First-principles data

* BaSiP2 (C2/c): AMSET without the carriers' screening of phonons (r²SCAN's bands fitted to HSE06's, with spin-orbit coupling) ratio of POP to total scattering rate for holes in the pristine crystal at T = 600 K 96 %, AMSET peak σS² along the most favorable axis divided by σS² along the least favorable axis at equal p-type doping and 600 K 3.4, p-type PF_max (AMSET, best axis, 600 K) 6.7 μW/(cm K²), AMSET-predicted p-type electrical conductivity at a carrier density of 10¹⁹ cm⁻³ and T = 600 K 2 S/cm, AMSET-calculated mobility at 600 K for a hole concentration of 10¹⁹ cm⁻³ 1 cm²/(V s)